Computed values

crystal; space group; case; theory; tensile surface stress averaged over directions [N/m]
monoclinic Y5ZrN6; No. 12; (10-1) surface, N-terminated, with Y5ZrN4 beneath; r2SCAN; 2.6
tetragonal Sr5Ag2Zn; No. 140; (110) surface, terminated by half a plane of Sr2Zn2, with 2 Sr beneath; r2SCAN; 0.3
TiS; P-6m2; (0001) surface, ending in half a plane of S over Ti; r2SCAN; 1.5
monoclinic Zr8ON2; No. 12; (110) surface, terminated by half a plane of O, with Zr beneath; r2SCAN; 2.4
tetragonal Ti4MoC4; No. 87; (110) surface, terminated by half a plane of Mo, with TiC beneath; r2SCAN; 1.0
Hg2CdS3; Cmc21; (100) surface, ending in HgS over CdS; r2SCAN+rVV10; 0.2
orthorhombic Sc4P3S; No. 65; (110) surface, terminated by half a plane of PS, with 2 Sc beneath; r2SCAN; -0.6
AgZn2GaSe4; I-42m; (001) surface, ending in half a plane of Zn over 2 Se; r2SCAN; -0.1
orthorhombic CePdGa3; No. 63; (101) surface, Ga-terminated, with CePdGa beneath; r2SCAN; 1.7
MnAuSb; F-43m; (110) surface, ending in MnAuSb over MnAuSb; r2SCAN; 0.1
wurtzite-stannite Cu2CdGeS4; Pmn21; (010) surface, ending in 2 S over 2 Cu; r2SCAN; 0.1
orthorhombic SrAu2; No. 74; (101) surface, Sr-terminated, with 2 Au beneath; r2SCAN; 0.8